DFT results

CsTh2(PO4)3 [C2/c, no. 15] by DFT (r2SCAN) -> E above hull 0.0 meV atom⁻¹, cohesive energy 6.28 eV per atom, calculated density 5.84 g cm⁻³, formation energy per atom including spin-orbit coupling -3.128 eV per atom; vs measured: CsTh2(PO4)3 (monoclinic, Cc): density 6.014 g/cm³ (X-ray diffraction)
Ag6CuCl12 [P-1] by r²SCAN+U+rVV10 -> E above hull 30 meV atom⁻¹, calculated density 4.28 g cm⁻³
BaMnFeF7 [Cc, no. 9] by r²SCAN+U -> E above hull 14 meV atom⁻¹, calculated density 4.69 g cm⁻³
RbLiPaCl6 [P-31c, no. 163] by r²SCAN+rVV10 -> E above hull 22 meV atom⁻¹, cohesive energy 4.18 eV per atom, calculated density 3.16 g cm⁻³, formation energy per atom including spin-orbit coupling -2.270 eV per atom
SrFeIO6 [P312, no. 149] by DFT (r2SCAN) -> E above hull 0.0 meV atom⁻¹, cohesive energy 4.23 eV per atom, calculated density 4.85 g cm⁻³, formation energy per atom including spin-orbit coupling -1.474 eV per atom
Ba3P2O [Pbam] by r²SCAN+rVV10 -> E above hull 0.0 meV atom⁻¹, cohesive energy 4.58 eV per atom, calculated density 5.10 g cm⁻³
Rb2PtH2 [I4/mmm, no. 139] by r²SCAN+rVV10 -> E above hull 10 meV atom⁻¹, cohesive energy 2.84 eV per atom, calculated density 4.74 g cm⁻³, formation energy per atom including spin-orbit coupling -0.321 eV per atom
Rb(H2Se)(SeH) [Cmc21] by r²SCAN+rVV10 -> E above hull 29 meV atom⁻¹, cohesive energy 2.60 eV per atom, calculated density 3.08 g cm⁻³
CoMnTeO6 [P42nm, no. 102] by r²SCAN+U -> E above hull 0.0 meV atom⁻¹, calculated density 5.98 g cm⁻³, formation energy per atom including spin-orbit coupling -1.450 eV per atom
Cr2W3O12 [R-3, no. 148] by r²SCAN+U -> E above hull 45 meV atom⁻¹, calculated density 4.86 g cm⁻³
CsMgUF6 [Imma, no. 74] by r²SCAN+U -> E above hull 57 meV atom⁻¹, calculated density 5.45 g cm⁻³
KBaLaBr6 [P-31c, no. 163] by r²SCAN+rVV10 -> E above hull 108 meV atom⁻¹, cohesive energy 4.03 eV per atom, calculated density 3.66 g cm⁻³
lead zirconate [Pnma, no. 62] by DFT (r2SCAN) -> E above hull 46 meV atom⁻¹, cohesive energy 6.10 eV per atom, calculated density 8.15 g cm⁻³, formation energy per atom including spin-orbit coupling -2.633 eV per atom; vs measured: PbZrO3 (Pbam): density 8.3 g/cm³
ilmenite cadmium titanate by DFT (r2SCAN) -> E above hull 0.0 meV atom⁻¹, cohesive energy 5.40 eV per atom, calculated density 5.85 g cm⁻³; vs measured: density 5.8 g/cm³ (ilmenite)
Fr4AlSbCl12 [P4/mmm, no. 123] by r²SCAN+rVV10 -> E above hull 0.0 meV atom⁻¹, calculated density 4.39 g cm⁻³, formation energy per atom including spin-orbit coupling -1.836 eV per atom
Cd2ClF3 [Cmcm, no. 63] by DFT (r2SCAN) -> E above hull 56 meV atom⁻¹, cohesive energy 3.17 eV per atom, calculated density 5.09 g cm⁻³
NaLa2AlS5 [Cmc21, no. 36] by DFT (r2SCAN) -> E above hull 32 meV atom⁻¹, cohesive energy 5.04 eV per atom, calculated density 3.99 g cm⁻³
orthopyroxene MgMnSi2O6 by r²SCAN+U -> E above hull 0.0 meV atom⁻¹, calculated density 3.56 g cm⁻³; vs measured: MgMnSi2O6 (kanoite, P21/c): density 3.66 g/cm³
BaCaSn [Pnma, no. 62] by DFT (r2SCAN) -> E above hull 0.0 meV atom⁻¹, cohesive energy 3.29 eV per atom, calculated density 4.30 g cm⁻³, formation energy per atom including spin-orbit coupling -0.827 eV per atom
Rb2Ce2US6 [C2/m] by r²SCAN+rVV10 -> E above hull 34 meV atom⁻¹, cohesive energy 5.18 eV per atom, calculated density 4.22 g cm⁻³, formation energy per atom including spin-orbit coupling -2.017 eV per atom
BaCu2(PO4)2 [P-1, no. 2] by DFT (r2SCAN) -> E above hull 18 meV atom⁻¹, cohesive energy 5.19 eV per atom, calculated density 4.16 g cm⁻³
CaPdF6 [R-3, no. 148] by DFT (r2SCAN) -> E above hull 0.0 meV atom⁻¹, cohesive energy 3.96 eV per atom, calculated density 3.80 g cm⁻³; vs measured: density 3.81 g/cm³ (LiSbF6 type, X-ray)
CuMn2CrO6 [P1, no. 1] by r²SCAN+U -> E above hull 34 meV atom⁻¹, calculated density 5.40 g cm⁻³
BiCmTe3 [R3m, no. 160] by r²SCAN+rVV10 -> E above hull 42 meV atom⁻¹, cohesive energy 3.71 eV per atom, calculated density 7.88 g cm⁻³, total moment μ_tot 7 μB per formula unit, formation energy per atom including spin-orbit coupling -0.825 eV per atom